Simulation summary

crystal, space group, functional, result, lab value
K3Pt2H8, P4/mmm, r²SCAN+rVV10, density 4.30 g/cm³; energy above competing phases 183 meV/atom; cohesive energy 2.87 eV/atom; states at Fermi level 0.04 per eV per atom, -
baddeleyite-type TiO₂, -, DFT-LDA, density 4.78 g/cm³, density 4.72 g/cm³ (akaogiite)
LaCoO3, P-1, r²SCAN+U, density 7.11 g/cm³; energy above competing phases -28 meV/atom, "LaCoO3 (R-3c): density 7280 kg/m³ (298 K, from lattice constants)"
ScRhAs, Pnma, DFT (r2SCAN), density 7.53 g/cm³; energy above competing phases 5 meV/atom; cohesive energy 5.32 eV/atom; states at Fermi level 0.73 per eV per atom, -
NiO, Fm3̄m, r²SCAN+U+rVV10, density 6.84 g/cm³, density 6.79 g/cm³ (298 K)
TcAl₄, Im3̄m, DFT (r2SCAN), density 3.56 g/cm³; energy above competing phases 215 meV/atom; cohesive energy 4.31 eV/atom; states at Fermi level 0.43 per eV per atom, TcAl4 (phase not stated): density 4.723 g/cm³ (X-ray)
Ba2MnSi2O7, P-421m, r²SCAN+U, density 4.40 g/cm³; energy above competing phases -28 meV/atom, -
PdAuSn₂, Pmma, DFT (r2SCAN), density 10.48 g/cm³; energy above competing phases 14 meV/atom; cohesive energy 3.79 eV/atom; states at Fermi level 0.35 per eV per atom, -
Cu₃Mn₃O₈, R3̄m, DFT (r2SCAN), density 5.69 g/cm³; cohesive energy 4.66 eV/atom; states at Fermi level 0.41 per eV per atom, -
Cu₃ZnO₄, Pc, DFT (r2SCAN), density 6.58 g/cm³; cohesive energy 3.98 eV/atom, -
NdB2N2Br3, Pma2, r²SCAN+rVV10, density 4.34 g/cm³; energy above competing phases 41 meV/atom, -
VO(OH)₂, Amm2, r²SCAN+rVV10, density 3.38 g/cm³; energy above competing phases 6 meV/atom; cohesive energy 4.89 eV/atom, "VO(OH)2 (duttonite, C2/c): density 3.24 g/cm³"
AgSrSeF, P4/nmm, DFT (r2SCAN), density 6.04 g/cm³; energy above competing phases -30 meV/atom; cohesive energy 4.28 eV/atom, -
LiAuC2, P-6m2, DFT (r2SCAN), density 5.86 g/cm³; energy above competing phases 450 meV/atom; cohesive energy 4.87 eV/atom, -
ordered In₀.₅Ga₀.₅BN₂, I4̄, DFT (PBEsol), density 6.102 g/cm³; mean distance to the nearest neighbour 1.713 Å; lattice constant a 4.309 Å; lattice constant c 7.684 Å; mean distance from the B site to its 4 nearest neighbours 1.609 Å, -
CsVWO₆, C2, DFT (r2SCAN), density 5.84 g/cm³; energy above competing phases 3 meV/atom; cohesive energy 5.84 eV/atom, -
Tm₅Re₂O₁₂, C2/m, DFT (PBE), density 9.61 g/cm³; energy above competing phases -25 meV/atom, -
Li₂Ge₂VB₃O₁₂, I4̄, DFT (r2SCAN), density 3.36 g/cm³; energy above competing phases 25 meV/atom; cohesive energy 5.73 eV/atom, -
Zr₂FeAl₃, Pmna, DFT (PBE), density 5.25 g/cm³; energy above competing phases -2 meV/atom; cohesive energy 5.09 eV/atom; states at Fermi level 0.94 per eV per atom, -
SrTl₂Al₂, I4/mmm, r²SCAN+rVV10, density 7.01 g/cm³; cohesive energy 2.95 eV/atom; states at Fermi level 0.306 per eV per atom, -
Li₄CrMn₂P₃, P4/nmm, DFT (r2SCAN), density 3.13 g/cm³; energy above competing phases 58 meV/atom; cohesive energy 3.29 eV/atom; states at Fermi level 0.23 per eV per atom, -
LaPd2P2, I4/mmm, DFT (r2SCAN), density 7.79 g/cm³; cohesive energy 4.87 eV/atom; states at Fermi level 0.29 per eV per atom, -
AlCr₂WO₈, Imm2, r²SCAN+U, density 6.18 g/cm³; energy above competing phases 20 meV/atom, -
BaBeSi₂Te₆, P1, DFT (PBEsol), density 5.27 g/cm³, -
Na₃Hg₂, P4₂/mnm, DFT (r2SCAN), density 5.68 g/cm³; energy above competing phases -9 meV/atom; cohesive energy 1.06 eV/atom; states at Fermi level 0.35 per eV per atom, "density 5.66 g/cm³ (Na3Hg2 type, X-ray density from lattice parameters)"
Ti₆InPb, Fm3̄m, DFT (r2SCAN), density 6.68 g/cm³; cohesive energy 4.32 eV/atom; states at Fermi level 0.58 per eV per atom, -
Re₂FeCoSi₂, Ama2, DFT (r2SCAN), density 12.95 g/cm³; cohesive energy 5.85 eV/atom; states at Fermi level 0.37 per eV per atom, -
AgP₆I, P1̄, DFT (r2SCAN), density 3.28 g/cm³; cohesive energy 3.12 eV/atom, -
TlYI₄, P4/mmm, DFT (r2SCAN), density 5.30 g/cm³; energy above competing phases 252 meV/atom; cohesive energy 2.97 eV/atom, -
CH3NH3SnI3, R3m, r²SCAN+rVV10, density 3.65 g/cm³; energy above competing phases 45 meV/atom; cohesive energy 3.25 eV/atom, -
Sb, Cmce, r²SCAN+rVV10, density 6.33 g/cm³; energy above competing phases 39 meV/atom; cohesive energy 2.76 eV/atom; states at Fermi level 0.09 per eV per atom, "Sb (R-3m): cohesive energy 264.4 kJ/mol; Sb (metallic, hexagonal, R-3m): density 6.684 g/cm³"
Lu3YTe6, C2/m, r²SCAN+rVV10, density 6.91 g/cm³; energy above competing phases 53 meV/atom; cohesive energy 4.84 eV/atom, -